{"formula": "GaTeCl", "sg": "Pnnm", "case": "silicon-for-gallium substitution (Si_Ga), in the growth limit that most favours this defect", "xc": "r2SCAN+rVV10 with HSE06 band edges", "formation energy with Fermi level at valence band top (charge +1) [eV]": -0.32, "formation energy with Fermi level at valence band top (charge 0) [eV]": 1.70, "formation energy with Fermi level at valence band top (charge -1) [eV]": 4.04}
{"formula": "wurtz-stannite Cu2CdSnS4", "case": "fluorine-for-sulfur substitution (F_S), lattice site 2a (0 0.32 0.9), growth environment most favourable for its incorporation", "xc": "r2SCAN with HSE06 band edges", "formation energy with Fermi level at valence band top (charge +1) [eV]": 0.47, "formation energy with Fermi level at valence band top (charge -1) [eV]": 2.33}
{"formula": "BaInGaF6", "sg": "P3m1", "case": "hydrogen in an interstitial position (H_i), in the growth limit that most favours this defect", "xc": "r2SCAN with HSE06 band edges", "formation energy with Fermi level at valence band top (charge +1) [eV]": 0.01, "formation energy with Fermi level at valence band top (charge 0) [eV]": 3.12, "formation energy with Fermi level at valence band top (charge -1) [eV]": 4.48}
{"formula": "AgCuAl2Se4", "sg": "I-42m", "case": "gadolinium-for-silver substitution (Gd_Ag), in the growth limit that most favours this defect", "xc": "r2SCAN with HSE06 band edges", "formation energy with Fermi level at valence band top (charge +1) [eV]": 2.03, "formation energy with Fermi level at valence band top (charge 0) [eV]": 2.98, "formation energy with Fermi level at valence band top (charge -1) [eV]": 5.26}
{"formula": "CdZn3Se4", "sg": "P-43m", "case": "erbium-for-cadmium substitution (Er_Cd), in the growth limit that most favours this defect", "xc": "r2SCAN with HSE06 band edges", "formation energy with Fermi level at valence band top (charge +1) [eV]": -0.26, "formation energy with Fermi level at valence band top (charge 0) [eV]": 1.82}
{"formula": "ZnP2S6", "sg": "C2/c", "case": "Zn vacancy, in the growth that favours it most", "xc": "r2SCAN with HSE06 band edges", "remark": "further charges may be stable", "formation energy with Fermi level at valence band top (charge +2) [eV]": -0.43, "formation energy with Fermi level at valence band top (charge +1) [eV]": 0.76, "formation energy with Fermi level at valence band top (charge 0) [eV]": 1.01, "formation energy with Fermi level at valence band top (charge -2) [eV]": 3.46}
{"formula": "ZnGa2S4", "sg": "P-42m", "case": "Al on Zn's site, in the growth that favours it most", "xc": "r2SCAN with HSE06 band edges", "formation energy with Fermi level at valence band top (charge +1) [eV]": -1.75, "formation energy with Fermi level at valence band top (charge 0) [eV]": 1.38, "formation energy with Fermi level at valence band top (charge -1) [eV]": 4.67}
{"formula": "wurtzite AlSb", "case": "manganese-for-aluminum substitution (Mn_Al), in the growth limit that most favours this defect", "xc": "r2SCAN+rVV10 with HSE06 band edges", "remark": "further charges may be stable", "formation energy with Fermi level at valence band top (charge -2) [eV]": 3.42}
{"formula": "chalcopyrite CuBS2", "case": "nitrogen-for-sulfur substitution (N_S), in the growth limit that most favours this defect", "xc": "r2SCAN with HSE06 band edges", "remark": "further charges may be stable", "formation energy with Fermi level at valence band top (charge 0) [eV]": 3.02, "formation energy with Fermi level at valence band top (charge -1) [eV]": 3.42}
{"formula": "Lu4Hf3O12", "sg": "P-1", "case": "chlorine-for-oxygen substitution (Cl_O), 2i site, fractional coordinates 0.41, 0.58, 0.18, growth regime where this defect forms most readily", "xc": "r2SCAN with HSE06 band edges", "remark": "further charges may be stable", "formation energy with Fermi level at valence band top (charge +1) [eV]": -1.96, "formation energy with Fermi level at valence band top (charge 0) [eV]": 3.12}
{"formula": "BaSO4", "sg": "Pnma", "case": "chlorine-for-oxygen substitution (Cl_O), 4c site at fractional coordinates (0.19, 0.25, 0.55), growth optimized for forming this defect", "xc": "r2SCAN with HSE06 band edges", "formation energy with Fermi level at valence band top (charge 0) [eV]": 2.11, "formation energy with Fermi level at valence band top (charge -1) [eV]": 5.87}
{"formula": "Al2SbAs", "sg": "I-42d", "case": "As vacancy, in the growth that favours it most", "xc": "r2SCAN+rVV10 with HSE06 band edges", "formation energy with Fermi level at valence band top (charge +1) [eV]": 2.12, "formation energy with Fermi level at valence band top (charge 0) [eV]": 2.86, "formation energy with Fermi level at valence band top (charge -1) [eV]": 3.64, "formation energy with Fermi level at valence band top (charge -2) [eV]": 5.64, "formation energy with Fermi level at valence band top (charge -3) [eV]": 7.71}
{"formula": "CuHg2AlSe4", "sg": "I-4", "case": "magnesium-for-aluminum substitution (Mg_Al), in the growth limit that most favours this defect", "xc": "r2SCAN+rVV10 with HSE06 band edges", "formation energy with Fermi level at valence band top (charge 0) [eV]": 1.00, "formation energy with Fermi level at valence band top (charge -1) [eV]": 1.02}
{"formula": "Pa3Rh3Sb4", "sg": "I-43d", "case": "tin-for-antimony substitution (Sn_Sb), in the growth limit that most favours this defect", "xc": "r2SCAN with HSE06 band edges", "formation energy with Fermi level at valence band top (charge 0) [eV]": 0.44, "formation energy with Fermi level at valence band top (charge -1) [eV]": 0.45}
{"formula": "In2Ta3Cl9", "sg": "C2/m", "case": "S on Cl's site, site 4g at 0 0.27 0, in the growth that favours it most", "xc": "r2SCAN+rVV10 with HSE06 band edges", "remark": "further charges may be stable", "formation energy with Fermi level at valence band top (charge -1) [eV]": 0.74}
{"formula": "Sr2LaGaO5", "sg": "Fmmm", "case": "gallium vacancy (V_Ga), in the growth limit that most favours this defect", "xc": "r2SCAN with HSE06 band edges", "remark": "further charges may be stable", "formation energy with Fermi level at valence band top (charge +1) [eV]": 2.69, "formation energy with Fermi level at valence band top (charge 0) [eV]": 3.36, "formation energy with Fermi level at valence band top (charge -1) [eV]": 4.20, "formation energy with Fermi level at valence band top (charge -2) [eV]": 5.88, "formation energy with Fermi level at valence band top (charge -3) [eV]": 7.43}